DFT results

Calculations on CaB₆O₁₀ (calcium hexaborate) (P2₁/c) (evaluated at temperature T = 600 K) with r²SCAN yield a lattice thermal conductivity of 1.8 W/m-K, an isotopically pure lattice thermal conductivity of 1.9 W/m-K, a lattice thermal conductivity of a polycrystal with 100 nm grains of 1.8 W/m-K, a phonon thermal diffusivity of 0.58 mm²/s, a volumetric specific heat at constant volume of 3.17 MJ/(m³ K) and an anharmonic linewidth/frequency (heat-capacity-weighted, %) of 5.0.

Calculations on AlCo₄ (I4/m) with r²SCAN yield a magnetic moment at the Co site of 1.73 μ_B and a magnetic moment at the Al site of -0.06 μ_B.